First-principles data

compound	symmetry	case	functional	remark	result	expt.
FeRu	C2/m, #12	-	r2SCAN	doubtful: it includes the strain energy of another functional's geometry	E_form 0.40 eV per atom	-
V14RuAs	Pm-3m	-	PBEsol, quasi-harmonic to first order	-	direction-averaged linear CTE at 300 K from PBEsol 7.9 ppm/°C; mean linear CTE (300–1000 K, PBEsol) 8.7 ppm/°C; average Grüneisen parameter at 300 K (PBEsol) 1.62; (∂P/∂T)_V at 300 K from PBEsol 4.88 MPa/K	-
c-BN	-	+1% biaxial strain parallel to (111)	LDA	-	directionally averaged hole effective mass (harmonic mean) 0.524 m0; E_strain 3.348 meV atom⁻¹; mean in-plane stress (negative in compression) 10.66 GPa	-
MoZrTiN3	I4mm, #107	-	SevenNet-0 (machine-learned potential)	-	E_form -1.17 eV per atom	-
AgPd	P3m1, #156	(4,4) superlattice	revPBE	doubtful	DOS within ~0.4 eV of EF 0.882 states/eV per atom	-
TaSiC2	P3m1	-	PET-OMAD-S (machine-learned potential)	-	volume per atom 12.2 Å³/atom	-
TaC	P63/mmc, #194	-	r2SCAN	-	density 14.46 g cm⁻³; energy above the convex hull of competing phases 9 meV atom⁻¹; cohesive energy per atom 8.46 eV per atom; density of states at the Fermi level 0.17 per eV per atom	TaC (Fm-3m): cohesive energy = 391 kcal/mol; TaC (cubic, Fm-3m): density = 14.5 g/cm³ (293 K)
HfCrB4	Cmmm, #65	-	r2SCAN	-	incompressibility 257 GPa	-